[r2SCAN] BaPd2Al2 (P4/nmm): bulk modulus = 64 GPa
[LDA] CaGa3 (Pm-3m): bulk modulus = 56 GPa